Calculated properties

PBEsol run on CdHg3Zn2Se6 (Cm, No. 8) finished: volume = 26.5 Å³/atom
r2SCAN run on Ca0.75Y0.25Mn2Ge2 (I4/mmm, No. 139), random alloy finished: mean nearest neighbour distances (Ca–Mn) = 3.41 Å, mean nearest neighbour distances (Ca–Ge) = 3.20 Å, mean nearest neighbour distances (Y–Mn) = 3.39 Å, mean nearest neighbour distances (Y–Ge) = 3.18 Å
HSE06 with spin–orbit coupling run on ordered W0.5Mo0.5Se2 (P-6m2, No. 187), electrons finished: Seebeck coefficient at 900 K (doping 1e+18 per cm³) = -709 μV/K, Seebeck coefficient at 900 K (doping 1e+19 per cm³) = -518 μV/K, Seebeck coefficient at 900 K (doping 1e+20 per cm³) = -324 μV/K, Seebeck coefficient at 900 K (doping 1e+21 per cm³) = -148 μV/K
HSE06 run on Cr3Si (Pm-3n), Ta substituting for Cr, 1 in 24 finished: substitution energy = -0.49 eV
r2SCAN run on V3Sn (Cmcm, No. 63) finished: plasma frequency = 2.88 eV, rms Fermi velocity = 2.53 ×10⁵ m/s, lowest plasma frequency = 2.57 eV, highest plasma frequency = 3.31 eV
r2SCAN run on Nb3CoN (Cmcm, No. 63) finished: density = 8.39 g/cm³
HSE06 run on amorphous HfSiO4, S on Hf's site (remark: this method failed its lab check; a learned potential made the glass) finished: standard deviation over sites of the transition level above valence band (+2/+1) = 1.42 eV, standard deviation over sites of the transition level above valence band (+1/0) = 0.23 eV, standard deviation over sites of the transition level above valence band (0/-1) = 0.45 eV, standard deviation over sites of the transition level above valence band (+2/0) = 0.75 eV
r2SCAN with spin–orbit coupling run on AgZn2BO4 (I-42m, No. 121) (remark: The undoped crystal's own electrons and holes change the coefficient by 10 μV/K or more up to 10¹⁹ per cm³ at 900 K, and the second set's often at heavier doping and lower temperature too. Those values hang on the gap, and on giving electrons and holes the same relaxation time. r2SCAN usually makes a gap too narrow. HSE06 gives these bands a gap of 2.09 eV) finished: undoped Seebeck coefficient (600 K) = -499 μV/K, undoped Seebeck coefficient (900 K) = -334 μV/K
PBEsol run on BeO (I4/m, No. 87), (001) plane strained biaxially by +3% finished: lowest optical phonon at the zone centre (negative if imaginary) = 251.4 cm⁻¹, mean lattice thermal conductivity at 300 K = 74.10 W/(m K), lattice thermal conductivity across the c axis at 300 K = 60.67 W/(m K), lattice thermal conductivity along the c axis at 300 K = 101.0 W/(m K), mean lattice thermal conductivity at 300 K with a single isotope of each element = 74.28 W/(m K); vs measured: unstrained BeO (P63mc): thermal conductivity 2.1 W/(cm K) (density 2.8 g/cm3); unstrained BeO (bromellite, P63mc): thermal conductivity 370 W/(m K) (in the basal plane)
HSE06 with spin–orbit coupling run on LaInTe2 (Amm2), electrons finished: highest power factor over relaxation time (300 K) = 12 ×10¹⁰ W/(m K² s), highest power factor over relaxation time (600 K) = 30 ×10¹⁰ W/(m K² s), highest power factor over relaxation time (900 K) = 58 ×10¹⁰ W/(m K² s)
r2SCAN+rVV10 with HSE06 band edges run on alpha-GaGeTe, tellurium-site bromine (Br_Te), under the most favorable growth conditions for the defect (remark: further charges may be stable) finished: formation energy with Fermi level in mid gap = 1.06 eV
r2SCAN run on Ni3Cu2Ge (Cmmm, No. 65) finished: mean Bader charge (Ni) = -0.08 e, mean Bader charge (Cu) = 0.04 e, mean Bader charge (Ge) = 0.16 e